Computed values

compound & functional & remark & log10 of the free hole concentration p in cm⁻³ & acceptor ionization energy EA [eV] & log10 of the compensating charge density in e/cm³ & chemical-potential supersaturation [eV] \\
\hline
aluminum-doped 4H-SiC with a doping concentration of 10^19 cm⁻³, grown at 2175 °C, an anion share of 1 and a hydrogen pressure of 10^−1 bar & r²SCAN & hydrogen from H2 or its compound with the anion, whichever gives it the lower chemical potential & 18.25 & 0.160 & 13.91 & -1.43 \\